Computed values

r²SCAN run on Mg5 Pt2 Sr1 (No. 71) finished: shortest Mg–Pt distance = 2.59 Å, shortest Sr–Pt distance = 3.36 Å
r²SCAN run on Ba5 Ca2 Sr5 (No. 12) finished: shortest Sr–Ca distance = 4.14 Å, shortest Ba–Sr distance = 4.15 Å, nearest-neighbour Ba–Ba distance = 4.17 Å
r²SCAN run on Cu1 Pd1 Sb4 (No. 14) finished: shortest Cu–Sb distance = 2.66 Å, shortest Pd–Sb distance = 2.69 Å
r2SCAN+rVV10 run on Na4 Ra1 Sb2 (No. 166) finished: shortest Na–Sb distance = 3.06 Å, shortest Ra–Sb distance = 3.81 Å
r2SCAN+rVV10 run on C40H28O2P2 (P-1) finished: shortest C–H distance = 1.08 Å, nearest-neighbour C–C distance = 1.36 Å, shortest P–O distance = 1.49 Å
r²SCAN run on MgB12 (Fm-3m) finished: nearest-neighbour B–B distance = 1.71 Å, shortest Mg–B distance = 2.76 Å
r²SCAN run on TaMnP (P-62m) finished: shortest Mn–P distance = 2.35 Å, shortest Ta–P distance = 2.58 Å
r²SCAN run on In12 Rh1 Y4 (No. 229) finished: shortest Rh–In distance = 2.63 Å, nearest-neighbour In–In distance = 3.10 Å, shortest Y–In distance = 3.30 Å
r2SCAN+rVV10 run on K2LaPuSe4 (P2/m) finished: shortest Pu–Se distance = 2.95 Å, shortest La–Se distance = 3.01 Å, shortest K–Se distance = 3.29 Å
r²SCAN run on F3 H1 Mg2 (No. 38) finished: shortest Mg–H distance = 1.93 Å, shortest Mg–F distance = 1.98 Å
r²SCAN run on Ag1 Cl1 F6 K2 (No. 2) finished: shortest Cl–F distance = 1.88 Å, shortest Ag–F distance = 1.92 Å, shortest K–F distance = 2.60 Å
r²SCAN run on Al1 Nb5 Ru6 (No. 71) finished: shortest Nb–Ru distance = 2.63 Å, shortest Ru–Al distance = 2.63 Å